When Li$_{5}$CuO$_{2}$(O$_{2}$)$_{2}$ (space group C2/m) is calculated with DFT (PBE), the volume of the conventional unit cell (24 atoms) is 213.6 Å³.

We ran r²SCAN+D3(BJ) on KS (space group P6$_{3}$/mmc) and found that its cell volume V (8 atoms) is 232.2 Å³.

We ran DFT-LDA on AgInOS (space group P21/c) and found that its volume of the unit cell is 297.1 Å³, its number of formula units Z is 4 and its volume per atom is 18.57 Å³.

We ran DFT (PBEsol) on ZnIn4Sb4S (space group R3m) and found that its unit-cell volume (hexagonal axes) is 954.3 Å³ and its number of atoms in the cell is 30.